DFT results

Q: What does HSE06 + spin-orbit coupling give for PdGa in P213?
A: The undoped conductivity over relaxation time (300 K) is 500 ×10¹⁸ per Ω m s, the undoped conductivity over relaxation time (600 K) is 500 ×10¹⁸ per Ω m s and the undoped conductivity over relaxation time (900 K) is 500 ×10¹⁸ per Ω m s.